{"formula": "Mg3HfTi2Ag6", "sg": "Cmmm, No. 65", "xc": "PBEsol+DMFT", "long-time d-shell moment in the paramagnet (maximum over sites) [Bohr magnetons]": 0.773, "max. instantaneous d moment [Bohr magnetons]": 1.814, "quasiparticle mass enhancement": 1.540}
{"formula": "La3RhSe2", "sg": "I4/mmm", "xc": "PBEsol+DMFT", "long-time d-shell moment in the paramagnet (maximum over sites) [Bohr magnetons]": 0.000, "max. instantaneous d moment [Bohr magnetons]": 1.181, "quasiparticle mass enhancement": 1.012}
{"formula": "Zr3NiLiCuAl3", "sg": "P-62c, No. 190", "case": "at 6 GPa", "xc": "PBEsol+DMFT", "long-time d-shell moment in the paramagnet (maximum over sites) [Bohr magnetons]": 0.000, "max. instantaneous d moment [Bohr magnetons]": 0.995, "quasiparticle mass enhancement": 1.010}
{"formula": "Ta2Zr2Ru", "sg": "I4/mmm, No. 139", "xc": "PBEsol+DMFT", "long-time d-shell moment in the paramagnet (maximum over sites) [Bohr magnetons]": 0.102, "max. instantaneous d moment [Bohr magnetons]": 1.500, "quasiparticle mass enhancement": 1.018}
{"formula": "CoFe", "sg": "R-3m, No. 166", "xc": "PBEsol+DMFT", "long-time d-shell moment in the paramagnet (maximum over sites) [Bohr magnetons]": 2.318, "max. instantaneous d moment [Bohr magnetons]": 2.620}
{"formula": "CoGe2N2S2", "sg": "C2/m", "case": "at 2 GPa", "xc": "PBEsol+DMFT", "long-time d-shell moment in the paramagnet (maximum over sites) [Bohr magnetons]": 0.276, "max. instantaneous d moment [Bohr magnetons]": 1.332, "quasiparticle mass enhancement": 1.351}
{"formula": "ReVB2", "sg": "Amm2, No. 38", "xc": "PBEsol+DMFT", "long-time d-shell moment in the paramagnet (maximum over sites) [Bohr magnetons]": 0.150, "max. instantaneous d moment [Bohr magnetons]": 1.765, "quasiparticle mass enhancement": 1.133}
{"formula": "Zn13Fe2S6Se9", "sg": "P1, No. 1", "case": "closely spaced dopants", "xc": "PBEsol+DMFT", "long-time d-shell moment in the paramagnet (maximum over sites) [Bohr magnetons]": 3.836, "max. instantaneous d moment [Bohr magnetons]": 3.862}
{"formula": "FeIr2Rh", "sg": "I-4m2", "case": "at 6 GPa", "xc": "PBEsol+DMFT", "long-time d-shell moment in the paramagnet (maximum over sites) [Bohr magnetons]": 1.748, "max. instantaneous d moment [Bohr magnetons]": 2.388, "quasiparticle mass enhancement": 2.460}
{"formula": "TaMoAs2", "sg": "Imm2, No. 44", "xc": "PBEsol+DMFT", "long-time d-shell moment in the paramagnet (maximum over sites) [Bohr magnetons]": 0.050, "max. instantaneous d moment [Bohr magnetons]": 1.755, "quasiparticle mass enhancement": 1.060}
{"formula": "CrMn2Ni", "sg": "P4/mmm, No. 123", "xc": "PBEsol+DMFT", "long-time d-shell moment in the paramagnet (maximum over sites) [Bohr magnetons]": 3.423, "max. instantaneous d moment [Bohr magnetons]": 3.613}
{"formula": "Rh2CdZn3", "sg": "Cmmm, No. 65", "xc": "PBEsol+DMFT", "long-time d-shell moment in the paramagnet (maximum over sites) [Bohr magnetons]": 0.032, "max. instantaneous d moment [Bohr magnetons]": 1.016, "quasiparticle mass enhancement": 1.073}
{"formula": "L12 TiIr3", "sg": "Pm-3m", "case": "(111) surface, 11.1 Å film", "xc": "PBEsol+DMFT", "long-time d-shell moment in the paramagnet (maximum over sites) [Bohr magnetons]": 0.093, "max. instantaneous d moment [Bohr magnetons]": 1.567, "quasiparticle mass enhancement": 1.027}
{"formula": "Ti2MnFePt4", "sg": "Cmmm, No. 65", "xc": "PBEsol+DMFT", "long-time d-shell moment in the paramagnet (maximum over sites) [Bohr magnetons]": 3.533, "max. instantaneous d moment [Bohr magnetons]": 3.694}
{"formula": "TaNi2P2", "sg": "P-3m1, No. 164", "xc": "PBEsol+DMFT", "long-time d-shell moment in the paramagnet (maximum over sites) [Bohr magnetons]": 0.057, "max. instantaneous d moment [Bohr magnetons]": 0.980, "quasiparticle mass enhancement": 1.152}
{"formula": "gamma-TiAl", "sg": "P4/mmm, No. 123", "xc": "PBEsol+DMFT", "long-time d-shell moment in the paramagnet (maximum over sites) [Bohr magnetons]": 0.302, "max. instantaneous d moment [Bohr magnetons]": 1.661, "quasiparticle mass enhancement": 1.299}